Simulation summary

RhNi$_2$Ti (#123) by r²SCAN → orbital-resolved DOS at E$_F$ for Ti 3d (eV⁻¹ per Ti atom) 0.17, orbital-resolved DOS at E$_F$ for Ni 3d (eV⁻¹ per Ni atom) 0.55, orbital-resolved DOS at E$_F$ for Rh 4d (eV⁻¹ per Rh atom) 0.39
IrPdBi6 (R-3) by r²SCAN+rVV10 → orbital-resolved DOS at E$_F$ for Ir 5d (eV⁻¹ per Ir atom) 0.45, orbital-resolved DOS at E$_F$ for Pd 4d (eV⁻¹ per Pd atom) 0.13, orbital-resolved DOS at E$_F$ for Bi 6s (eV⁻¹ per Bi atom) 0.035, orbital-resolved DOS at E$_F$ for Bi 6p (eV⁻¹ per Bi atom) 0.51